optB86b-vdW gives BiCu (P21/c) a density of 9.70 g/cm³ and a states at Fermi level of 0.33 per eV per atom.
r2SCAN predicts that Nb2FeSi3 (P63/mmc) has a reflectance (450 nm) of 58 %, a reflectance (550 nm) of 51 %, a reflectance (633 nm) of 54 % and a reflectance (650 nm) of 54 %.
r2SCAN predicts that BiAgPd2 (Fm-3m) has a calculated band gap of 0.00 eV.
r2SCAN gives K2PrZrP3O12 (P213) (remark: 4f levels left out) an energy above hull of 25 meV/atom and a density of 3.39 g/cm³.
r2SCAN gives Ca2Rh4Ge3Sb (P-4m2) a permittivity at 633 nm (ε1) of -8.7 and a permittivity at 633 nm (ε2) of 13.
r2SCAN with spin–orbit coupling predicts that Rh3Ni3Ti2 (Pmmm) has an orbital moments (spins along a, Ti) of -0.004 μB.
PBEsol gives Ni2RhSc (P4/mmm) (on the lattice of ScRhPt2) a density of states within about 0.2 eV of the Fermi level of 1.191 states/eV per atom, a mean Fermi velocity of 2.504 10⁵ m/s, a spin polarisation near the Fermi level of -30.81 % and a largest spin moment on one atom of 0.410 μB.
r2SCAN predicts that Cs3AgBr2 (I4/mmm) (remark: without LO-TO splitting) has a highest zone-center phonon of 72 cm-1.
r2SCAN+rVV10 gives Cu2Sb2Se5 (C2/m) a mean interband ε2 from 800 to 2500 nm of 11.
r2SCAN gives Sn4Fe8NbTa2Ti (P4/mmm) a bulk modulus of 151 GPa.
PBEsol gives BiGa2SbO8 (Immm) a lowest optical phonon at the zone centre (negative if imaginary) of 65.04 cm⁻¹.
r2SCAN gives SnRuMg (I4mm) an interband onset of 0.45 eV, a sunlight absorbed by an opaque piece of 51 %, a daylight through a 10 nm film of 14 %, a width of hyperbolic range of 0.00 eV and a mean interband ε2 from 800 to 2500 nm of 9.0.
r2SCAN+rVV10 with HSE06 band edges predicts that the cubic magnesium selenide (100)/monoclinic lanthanum disilicate (011) heterointerface has a valence offset (film less substrate) of 2.97 eV and a conduction offset (film less substrate) of -1.44 eV.
r2SCAN gives Sn12Co4Y (Im-3) a states at the Fermi level of 0.53 per eV per atom.
r2SCAN+rVV10 gives orthorhombic nickel monosilicide (011) on an orthorhombic AlGaN2(010) [wurtzite (10-10)] substrate (remark: this method failed a lab check: work of separation) a work of separation of 2.99 J/m².
r2SCAN with HSE06 band edges predicts that Sr_Cs in Cs3IO5 (Cmcm) (site 8e at 0.27 0 0) has a zero phonon line (hole capture at charge 0) of 2.78 eV.